First-principles data

formula, symmetry, theory, result
Ni2ZrSi, Cmcm, r2SCAN, unscreened plasma energy of free electrons 3.54 eV; least unscreened plasma energy over polarisations 2.71 eV; lowest plasmon 18.46 eV; plasmonic quality −ε1/ε2 at 633 nm 0.01; sunlight absorbed by an opaque piece 44 %; daylight through a 10 nm film 22 %
Y4NiRh3, Pmmm, r2SCAN, unscreened plasma energy of free electrons 4.64 eV; least unscreened plasma energy over polarisations 3.91 eV; lowest plasmon 11.37 eV; plasmonic quality −ε1/ε2 at 633 nm 0.47; sunlight absorbed by an opaque piece 40 %; daylight through a 10 nm film 45 %
PtAu3Zn8, Fmmm, r2SCAN, unscreened plasma energy of free electrons 7.47 eV; least unscreened plasma energy over polarisations 6.33 eV; lowest plasmon 11.51 eV; plasmonic quality −ε1/ε2 at 633 nm 1.5; sunlight absorbed by an opaque piece 20 %; daylight through a 10 nm film 29 %
Cu6InAl6, Immm, r2SCAN, unscreened plasma energy of free electrons 6.70 eV; least unscreened plasma energy over polarisations 6.58 eV; lowest plasmon 15.00 eV; plasmonic quality −ε1/ε2 at 633 nm 0.58; sunlight absorbed by an opaque piece 22 %; daylight through a 10 nm film 14 %
Nb2RhAu2, Immm, r2SCAN, unscreened plasma energy of free electrons 4.81 eV; least unscreened plasma energy over polarisations 3.26 eV; lowest plasmon 12.26 eV; plasmonic quality −ε1/ε2 at 633 nm 0.05; sunlight absorbed by an opaque piece 39 %; daylight through a 10 nm film 19 %
YMg11In, C2/m, r2SCAN, unscreened plasma energy of free electrons 4.43 eV; least unscreened plasma energy over polarisations 3.89 eV; lowest plasmon 11.13 eV; plasmonic quality −ε1/ε2 at 633 nm 1.1; sunlight absorbed by an opaque piece 23 %; daylight through a 10 nm film 17 %
Ti2TaNi2Al5, P4/mbm, r2SCAN, unscreened plasma energy of free electrons 2.74 eV; lowest plasmon 17.42 eV; plasmonic quality −ε1/ε2 at 633 nm 0.09; sunlight absorbed by an opaque piece 43 %; daylight through a 10 nm film 26 %; width of hyperbolic range 0.00 eV
La2Pt4Si3Sb, P-4m2, r2SCAN, unscreened plasma energy of free electrons 4.40 eV; least unscreened plasma energy over polarisations 3.01 eV; lowest plasmon 15.88 eV; plasmonic quality −ε1/ε2 at 633 nm 0.02; sunlight absorbed by an opaque piece 44 %; daylight through a 10 nm film 32 %
Gd3InN, Pm-3m, r2SCAN, unscreened plasma energy of free electrons 2.75 eV; lowest plasmon 13.04 eV; sunlight absorbed by an opaque piece 54 %; daylight through a 10 nm film 21 %; mean interband ε2 from 800 to 2500 nm 12
Zr3NbN3, Cmcm, r2SCAN, unscreened plasma energy of free electrons 4.20 eV; least unscreened plasma energy over polarisations 4.01 eV; lowest plasmon 15.79 eV; sunlight absorbed by an opaque piece 43 %; daylight through a 10 nm film 27 %; width of hyperbolic range 0.00 eV
La2Ni3Zn2, C2/m, r2SCAN, unscreened plasma energy of free electrons 3.56 eV; least unscreened plasma energy over polarisations 2.51 eV; lowest plasmon 11.76 eV; plasmonic quality −ε1/ε2 at 633 nm 0.08; sunlight absorbed by an opaque piece 42 %; daylight through a 10 nm film 27 %
BaPt3In4, R-3m, r2SCAN, unscreened plasma energy of free electrons 4.44 eV; least unscreened plasma energy over polarisations 2.80 eV; lowest plasmon 10.44 eV; plasmonic quality −ε1/ε2 at 633 nm 0.71; sunlight absorbed by an opaque piece 35 %; daylight through a 10 nm film 33 %
PtCu2Zn, Pmmn, r2SCAN, unscreened plasma energy of free electrons 6.46 eV; least unscreened plasma energy over polarisations 6.22 eV; lowest plasmon 13.20 eV; plasmonic quality −ε1/ε2 at 633 nm 0.50; sunlight absorbed by an opaque piece 29 %; daylight through a 10 nm film 28 %
LaRh5P2, Immm, r2SCAN, unscreened plasma energy of free electrons 3.64 eV; least unscreened plasma energy over polarisations 3.17 eV; lowest plasmon 16.05 eV; plasmonic quality −ε1/ε2 at 633 nm 0.00; sunlight absorbed by an opaque piece 42 %; daylight through a 10 nm film 21 %
SmRh2Ge2, I4/mmm, r2SCAN, unscreened plasma energy of free electrons 4.12 eV; least unscreened plasma energy over polarisations 3.40 eV; lowest plasmon 15.19 eV; plasmonic quality −ε1/ε2 at 633 nm 0.03; sunlight absorbed by an opaque piece 45 %; daylight through a 10 nm film 32 %
Pd2AuZn6, P-62m, r2SCAN, unscreened plasma energy of free electrons 7.05 eV; least unscreened plasma energy over polarisations 5.68 eV; lowest plasmon 10.86 eV; plasmonic quality −ε1/ε2 at 633 nm 1.9; sunlight absorbed by an opaque piece 24 %; daylight through a 10 nm film 37 %
Sc4SeS4, C2/m, r2SCAN, unscreened plasma energy of free electrons 3.42 eV; least unscreened plasma energy over polarisations 3.03 eV; lowest plasmon 19.20 eV; sunlight absorbed by an opaque piece 64 %; daylight through a 10 nm film 85 %; width of hyperbolic range 0.00 eV
TiCu2, I4/mmm, r2SCAN, unscreened plasma energy of free electrons 2.88 eV; least unscreened plasma energy over polarisations 2.06 eV; lowest plasmon 13.74 eV; sunlight absorbed by an opaque piece 47 %; daylight through a 10 nm film 24 %; width of hyperbolic range 0.00 eV
ZrSb2, I4/mcm, r2SCAN, unscreened plasma energy of free electrons 1.56 eV; lowest plasmon 17.00 eV; sunlight absorbed by an opaque piece 48 %; daylight through a 10 nm film 16 %; width of hyperbolic range 0.00 eV; mean interband ε2 from 800 to 2500 nm 19
NiCu4Sn, Pmmn, r2SCAN, unscreened plasma energy of free electrons 6.22 eV; least unscreened plasma energy over polarisations 5.86 eV; lowest plasmon 15.19 eV; plasmonic quality −ε1/ε2 at 633 nm 0.55; sunlight absorbed by an opaque piece 30 %; daylight through a 10 nm film 27 %
ScTiRu2, Fm-3m, r2SCAN, unscreened plasma energy of free electrons 6.22 eV; lowest plasmon 11.22 eV; sunlight absorbed by an opaque piece 43 %; daylight through a 10 nm film 18 %; mean interband ε2 from 800 to 2500 nm 9.5
La6GeAs2Se3, C2/m, r2SCAN+rVV10, unscreened plasma energy of free electrons 3.59 eV; least unscreened plasma energy over polarisations 3.53 eV; lowest plasmon 1.07 eV; width of clear window above plasmon 0.00 eV; sunlight absorbed by an opaque piece 67 %; daylight through a 10 nm film 58 %
Y4Mg3Co, P4/mmm, r2SCAN, unscreened plasma energy of free electrons 3.17 eV; least unscreened plasma energy over polarisations 2.39 eV; lowest plasmon 11.74 eV; plasmonic quality −ε1/ε2 at 633 nm 0.12; sunlight absorbed by an opaque piece 44 %; daylight through a 10 nm film 32 %
YMg5Ni, Cmcm, r2SCAN, unscreened plasma energy of free electrons 4.16 eV; least unscreened plasma energy over polarisations 3.27 eV; lowest plasmon 11.70 eV; plasmonic quality −ε1/ε2 at 633 nm 0.71; sunlight absorbed by an opaque piece 26 %; daylight through a 10 nm film 22 %